r2SCAN shifted to the HSE06 gap+SOC predicts that PbRhIO<sub>6</sub> (space group P312) has a computed onset above band gap of 0.57 eV, an onset of direct absorption at 10 per μm of 3.16 eV, a direct absorption at 589 nm of 0.00 per μm and an efficiency of an ideal solar cell 0.5 μm thick by direct absorption of 6.4 %.

r2SCAN shifted to the HSE06 gap gives LaY<sub>3</sub>N<sub>4</sub> (space group P2/c) a computed onset above band gap of 0.06 eV, an onset of direct absorption at 10 per μm of 1.40 eV, a direct absorption at 589 nm of 16 per μm and an efficiency of an ideal solar cell 0.5 μm thick by direct absorption of 31.2 %.

r2SCAN+rVV10 shifted to the HSE06 gap predicts that C<sub>24</sub>H<sub>24</sub>N<sub>2</sub>O<sub>2</sub> (space group P-1) has a computed onset above band gap of 0.35 eV, an onset of direct absorption at 10 per μm of 2.90 eV and an efficiency of an ideal solar cell 0.5 μm thick by direct absorption of 11.4 %.

r2SCAN+rVV10 shifted to the HSE06 gap gives Rb2CeSnS4 (space group P2/m) a computed onset above band gap of 0.15 eV, an onset of direct absorption at 10 per μm of 1.48 eV and an efficiency of an ideal solar cell 0.5 μm thick by direct absorption of 24.6 %.

r2SCAN+rVV10 shifted to the HSE06 gap predicts that Rb2GeBr2Cl4 (space group I4/mmm) has a computed onset above band gap of 0.60 eV, an onset of direct absorption at 10 per μm of 3.96 eV, a direct absorption at 589 nm of 0.00 per μm and an efficiency of an ideal solar cell 0.5 μm thick by direct absorption of 3.0 %.

r2SCAN+rVV10 shifted to the HSE06 gap gives Gd2CI2 (space group P-3m1) a computed onset above band gap of 0.23 eV, an onset of direct absorption at 10 per μm of 1.37 eV, a direct absorption at 589 nm of 13 per μm and an efficiency of an ideal solar cell 0.5 μm thick by direct absorption of 25.9 %.

r2SCAN+rVV10 shifted to the HSE06 gap predicts that BaMgBiF (space group P4/nmm) has a computed onset above band gap of 0.76 eV, an onset of direct absorption at 10 per μm of 2.81 eV, a direct absorption at 589 nm of 0.057 per μm and an efficiency of an ideal solar cell 0.5 μm thick by direct absorption of 11.0 %.

r2SCAN+rVV10 shifted to the HSE06 gap predicts that Tl<sub>2</sub>NpPu<sub>2</sub>S<sub>6</sub> (space group C2/m) has a computed onset above band gap of 0.04 eV, an onset of direct absorption at 10 per μm of 2.05 eV, a direct absorption at 589 nm of 19 per μm and an efficiency of an ideal solar cell 0.5 μm thick by direct absorption of 25.3 %.

r2SCAN shifted to the HSE06 gap gives Na7Ga2P5 (space group P21/m) a computed onset above band gap of 0.58 eV, an onset of direct absorption at 10 per μm of 2.48 eV, a direct absorption at 589 nm of 1.2 per μm and an efficiency of an ideal solar cell 0.5 μm thick by direct absorption of 15.2 %.

r2SCAN shifted to the HSE06 gap gives Ca3CoN3 (space group Cmcm) a computed onset above band gap of 0.00 eV, a direct absorption at 589 nm of 12 per μm and an efficiency of an ideal solar cell 0.5 μm thick by direct absorption of 32.7 %.

r2SCAN+rVV10 shifted to the HSE06 gap predicts that CsGdZnTe<sub>3</sub> (space group Cmcm) has a computed onset above band gap of 0.19 eV, an onset of direct absorption at 10 per μm of 2.75 eV, a direct absorption at 589 nm of 0.00 per μm and an efficiency of an ideal solar cell 0.5 μm thick by direct absorption of 15.0 %.

r2SCAN+U shifted to the HSE06 gap predicts that FrEuW2O8 (space group C2/c) has a computed onset above band gap of 0.12 eV, an onset of direct absorption at 10 per μm of 2.90 eV, a direct absorption at 589 nm of 0.00 per μm and an efficiency of an ideal solar cell 0.5 μm thick by direct absorption of 7.5 %.